compound; symmetry; functional; result
SrPd3Ag2; P6/mmm, hexagonal; DFT (r2SCAN); "E_above_hull 16 meV per atom; cohesive energy 3.67 eV atom⁻¹; DOS at the Fermi level 0.35 per eV per atom; γ_band 4.92 mJ/(mol K²); ρ 8.79 g/cm^3"
ordered Hf0.5Zr0.5Co; Cmcm, orthorhombic; DFT (r2SCAN); "E_above_hull 2 meV per atom; cohesive energy 5.74 eV atom⁻¹; DOS at the Fermi level 0.45 per eV per atom; γ_band 2.12 mJ/(mol K²); ρ 9.92 g/cm^3; ΔEf with SOC -0.368 eV atom⁻¹"
AgBi2PtO6; R3, rhombohedral; DFT (r2SCAN); "E_above_hull 94 meV per atom; cohesive energy 3.84 eV atom⁻¹; DOS at the Fermi level 0.44 per eV per atom; γ_band 10.5 mJ/(mol K²); ρ 9.42 g/cm^3; ΔEf with SOC -0.740 eV atom⁻¹"
RuRh2; C2/m, monoclinic; DFT (r2SCAN); "E_above_hull 25 meV per atom; cohesive energy 5.71 eV atom⁻¹; DOS at the Fermi level 1.12 per eV per atom; γ_band 7.92 mJ/(mol K²); ρ 12.44 g/cm^3"